DFT results

| Formula | Space group | Functional | Result |
|---|---|---|---|
| ScMgSn2 | I4/mmm, no. 139 | DFT-r2SCAN | principal component of the electric field gradient at the scandium site -1.09 ×10²¹ V/m²; ηQ(Sc) 0.00; Sc quadrupolar coupling constant CQ (absolute value) 5.81 MHz; highest pure quadrupole resonance frequency of scandium 1.24 MHz; principal component of the electric field gradient at the magnesium site 0.98 ×10²¹ V/m²; ηQ(Mg) 0.00 |
| Ra2BrCl3 | P-4m2 | r2SCAN+rVV10 | principal component of the electric field gradient at the radium site -1.53 ×10²¹ V/m²; ηQ(Ra) 0.94; principal component of the electric field gradient at the bromine site 0.72 ×10²¹ V/m²; ηQ(Br) 0.00; Br quadrupolar coupling constant CQ (absolute value) 5.39 MHz; highest pure quadrupole resonance frequency of bromine 2.70 MHz |
| BaIn2TiF8 | P2/m, no. 10 | r2SCAN+U | principal component of the electric field gradient at the barium site 9.82 ×10²¹ V/m²; ηQ(Ba) 0.07; Ba quadrupolar coupling constant CQ (absolute value) 56.1 MHz; highest pure quadrupole resonance frequency of barium 28.1 MHz; principal component of the electric field gradient at the indium site 7.50 ×10²¹ V/m²; ηQ(In) 0.43 |
| C24H12B2N4S4 | P-1, no. 2 | r2SCAN+rVV10 | principal component of the electric field gradient at the boron site 2.70 ×10²¹ V/m²; ηQ(B) 0.83; B quadrupolar coupling constant CQ (absolute value) 2.65 MHz; highest pure quadrupole resonance frequency of boron 1.47 MHz |
| La2PdAl3 | P63/mmc | DFT-r2SCAN | principal component of the electric field gradient at the lanthanum site 16.9 ×10²¹ V/m²; ηQ(La) 0.00; La quadrupolar coupling constant CQ (absolute value) 84.1 MHz; highest pure quadrupole resonance frequency of lanthanum 18.0 MHz; principal component of the electric field gradient at the palladium site -0.91 ×10²¹ V/m²; ηQ(Pd) 0.00 |
| CrNb2S6 | C2/m, no. 12 | r2SCAN+rVV10 | principal component of the electric field gradient at the chromium site -2.80 ×10²¹ V/m²; ηQ(Cr) 0.86; Cr quadrupolar coupling constant CQ (absolute value) 10.2 MHz; highest pure quadrupole resonance frequency of chromium 5.67 MHz; principal component of the electric field gradient at the niobium site -6.11 ×10²¹ V/m²; ηQ(Nb) 0.23 |
| Mg3MoH6 | R-3, no. 148 | DFT-r2SCAN | principal component of the electric field gradient at the magnesium site -1.36 ×10²¹ V/m²; ηQ(Mg) 0.64; Mg quadrupolar coupling constant CQ (absolute value) 6.55 MHz; highest pure quadrupole resonance frequency of magnesium 1.84 MHz |
| Ba2MgZn4Si3 | P-4m2, no. 115 | DFT-r2SCAN | principal component of the electric field gradient at the barium site 6.05 ×10²¹ V/m²; ηQ(Ba) 0.90; Ba quadrupolar coupling constant CQ (absolute value) 34.5 MHz; highest pure quadrupole resonance frequency of barium 19.5 MHz; principal component of the electric field gradient at the magnesium site -1.63 ×10²¹ V/m²; ηQ(Mg) 0.00 |